* Ru2VTa3 (P4/mmm, no. 123): DFT-r2SCAN enthalpy of formation -0.36 eV/atom
* Al2Ag2MgSr (P-3m1, no. 164): DFT-r2SCAN principal EFG component Vzz at the Sr site -2.82 ×10²¹ V/m², η of the EFG at Sr 0.00, size of the Sr NMR quadrupolar coupling CQ 20.8 MHz, highest nuclear quadrupole resonance frequency of strontium 3.46 MHz, principal EFG component Vzz at the Mg site 0.64 ×10²¹ V/m², η of the EFG at Mg 0.00
* Ta2AlC(0001) (P63/mmc)/AlGaN2(010) (Pmc21) [wurtzite (10-10)] interface: r²SCAN+rVV10 with HSE06 band edges (remark: this method failed a lab check: a barrier's change between two metals on one substrate) n-type Schottky barrier height 1.92 eV, p-type Schottky barrier height 2.47 eV
* W(110) (Im-3m) on top of LaAlO3(110) (Pm-3m): r²SCAN+rVV10 (remark: this method failed a lab check: work of separation) separation work 1.92 J m⁻²
* ZnLaSb (P3m1, no. 156): r²SCAN+rVV10 CIELAB lightness L* 72, CIE a* 2, CIELAB yellow-blue coordinate b* 3, chroma C* 3
* InF2 (C2/m, no. 12): r²SCAN + SOC SOC-induced valence-band spin splitting 0.00 meV, α (VB spin splitting) 0.00 eV Å, conduction band spin-splitting energy 0.00 meV, spin-splitting strength α in the conduction band 0.00 eV Å
* Rh2Ti2La (I4/mmm, no. 139): DFT-r2SCAN near-Fermi-level density of states (DOS, window half-width ≈ 0.2 eV) 0.904 states/eV per atom
* AgRbCsSb (Ama2, no. 40), under biaxial strain of +1.5% in the (001) plane: MN12-SX calculated bandgap 1.24 eV
* In3Ga5P8 (P3m1, no. 156): MACE-MPA-0 (machine-learned potential) (remark: without LO-TO splitting) ω_max(Γ) 356 cm^-1
* Pa3KCs2S8 (Cm, no. 8): r²SCAN+rVV10 mean atomic volume 34.2 Å³ per atom
* SnIn3Pt2Ca2 (Cm, no. 8), zinc incorporated on the indium sublattice (next to 5 Ca, 3 In, 3 Pt and 1 Sn), doped with 8.33% zinc: DFT (LDA) near-Fermi-level density of states (DOS, window half-width ≈ 0.4 eV) 0.382 states/eV per atom
* VNiAs (Pnma): DFT-r2SCAN electronic density of states at the Fermi level N(EF) 0.41 per eV per atom
* SnPt2MgSr (I-4m2, no. 119): DFT-r2SCAN bandwidth of hyperbolic dispersion 0.00 eV, mean imaginary part of the interband dielectric function from 800 to 2500 nm 29
* Ga8SbAs7 (F-43m), (111) surface: DFT-r2SCAN (remark: may be polar) surface formation energy 0.99 J m⁻²
* NbY3Rb3S8 (R-3m, no. 166): r²SCAN+rVV10 shifted to the HSE06 gap n(0) 2.27, ε∞ 5.13, index of refraction at 589 nm 2.31, double refraction at long wavelengths 0.198, Δn at 589 nm 0.228, energy at which direct absorption first reaches 1 per micrometre 1.44 eV
* skippenite (Bi2Se2Te) (R-3m), +1.5% biaxial strain in the (11-20) plane: vdW-DF-cx harmonic average of the effective mass of holes over crystal directions 0.790 m0